| formula | space group | theory | contrast of the reflectance between polarisations at 555 nm [points] |
|---|---|---|---|
| AlTi4Si2N8 | R3m | r²SCAN | 1 |